VNbO4 in I-4m2, N substituting for O (next to 1 Nb and 2 V), 1 in 20; EV93; density of states within about 0.4 eV of the Fermi level: 0.347 states/eV per atom; spin polarisation near the Fermi level: 74.20 %; net spin moment of the cell: 6.375 μB; largest spin moment on one atom: 1.768 μB
MoSi₂C₃ in P6₃mc; HSE12+SOC; density of states within about 0.4 eV of the Fermi level: 0.170 states/eV per atom
Pd₅Co₂SiGe₃ in P3m1, at the lattice parameters of Ni₅Co₂SiGe₃; v2-sregTM; density of states within about 0.4 eV of the Fermi level: 0.433 states/eV per atom
Ta3Cu in Pm-3n, Nb substituting for Ta, 1 in 24; r2SCAN-L; density of states within about 0.4 eV of the Fermi level: 1.133 states/eV per atom
Sc₄B₇C in P6/mmm, long dopant–dopant distance; PBEsol; density of states within about 0.4 eV of the Fermi level: 0.280 states/eV per atom; interaction energy of the pair (negative for attraction): -0.078 eV
Zr₂Al₂Si₂C₅ in R-3m, Ga_Al center, with 25% gallium; AM05; density of states within about 0.4 eV of the Fermi level: 0.135 states/eV per atom
LaCdSi in I4₁md; PBEsol; density of states within about 0.4 eV of the Fermi level: 0.624 states/eV per atom
Ta₂W₃TiC₆ in P4mm; PBEsol; density of states within about 0.4 eV of the Fermi level: 0.389 states/eV per atom